Q: What does r2SCAN give for Ta$_{2}$V$_{2}$C$_{3}$ (C2/m)?
A: The DOS at E$_{F}$ is 0.50 per eV per atom.

Task: estimate the r2SCAN result for NiZn$_{2}$ (Cmcm).
Answer: DOS at E$_{F}$ 0.33 per eV per atom